Crystal  Symmetry  Method  Result
Hg7 S4 Se3  R3m  DFT-PBEsol  unit-cell volume (hexagonal axes, 42 atoms) 1126 Å³
magnesium silicide Mg3Si2  C2/c  DFT-r2SCAN  unit-cell volume 381.8 Å³; number of atoms in the cell 20
cadmium zinc oxide CdZnO2  P3m1  rSCAN  unit-cell volume 55.35 Å³; number of atoms in the cell 4
diamond cubic Si  Fd-3m  DFT-PBEsol  unit-cell volume 160.6 Å³; number of atoms in the cell 8
Ge1 Sb1 Si1  P-3m1  optPBE-vdW  unit-cell volume 184.2 Å³; number of atoms in the cell 6
Ba-Hg compound BaHg  Pm-3m  PBE+D3  unit-cell volume 71.48 Å³; number of formula units Z 1
magnesium zinc selenide Mg2Zn3Se5  R3m  AM05  unit-cell volume (hexagonal axes, 30 atoms) 744.2 Å³
Lu1 N1 O1 Zn1  Pmma  SevenNet-l3i5 (machine-learned potential)  unit-cell volume 109.4 Å³; number of atoms in the cell 8
NaAlTe3  P21/c  r2SCAN+rVV10  unit-cell volume 679.6 Å³; number of formula units Z 4
Mg-Ir-Zn compound Mg2IrZn2  C2/c  r2SCAN+D3(BJ)  unit-cell volume (Z = 4) 303.0 Å³
VWO5  I4mm  MACE-MPA-0 (machine-learned potential)  unit-cell volume (14 atoms) 244.4 Å³
PdAs2  Pnnm  DFT-r2SCAN  unit-cell volume (Z = 2) 113.0 Å³